DFT results

According to r2SCAN+rVV10, Mg3Si4O12 (Cc) has a modulus of elasticity in shear of 31.3 GPa, a Young's modulus E of 82.0 GPa, a Poisson's ratio σ of 0.31, a density of 2.74 g cm⁻³, a bulk modulus of 47.0 GPa and an A_U of 17.
At the r2SCAN meta-GGA level, Ga2AuAgBa (Imm2) shows a product of resistivity and electron mean free path along the least favourable axis of 23.6 ×10⁻¹⁶ Ω m².
At the r2SCAN+rVV10 level, P63/mmc PtSn(10-10) on P-3m1 BaMg2Bi2(0001) (remark: this method failed a lab check: work of separation) shows a work per unit area to separate the interface into two free surfaces of 1.27 J/m².
At the r2SCAN+U shifted to the HSE06 gap level, indium manganite (P-1) shows a RI at 589 nm (vibration direction 63° from a) of 2.03, a refractive index at 17° from [001] at a wavelength of 589 nm of 2.25 and a n(589 nm) at 32° from the b axis of 2.30.
According to r2SCAN+rVV10, CaLiN (Pnma) has an elongation of the Wulff shape of 1.087, a Wulff shape flatness of 1.04, an area fraction of the dominant facet family in the Wulff shape of 51 %, a mean surface energy of the equilibrium morphology of 0.95 J/m², an energy of formation of a 5 nm nanocrystal of -0.698 eV atom⁻¹ and a degree of sphericity of the equilibrium crystal habit of 0.88.
According to B3LYP, AlScN2 (P-4m2) (P = 1.5 GPa) has a calculated bandgap energy of 3.91 eV.
According to r2SCAN+rVV10, C14H4Cl2N2O6 (P2_1/c) has an electron DOS effective mass of 8.5 m_0, a N_c at 300 K of 6.2e+20 cm⁻³, an energy separation between the two lowest conduction bands of 0.00 eV, a m_h* of 8.6 m_0, a hole DOS mass m_dh of 15 m_0 and a N_V (300 K) of 1.5e+21 cm⁻³.
At the r2SCAN with HSE06 band edges level, a Sr monovacancy (VSr) in SrBa5O6 (C2/m) (at the allowed chemical potentials that minimize its formation energy) (remark: further charges may be stable) shows a ΔH_f (E_F = E_VBM + E_g/2) of 0.26 eV.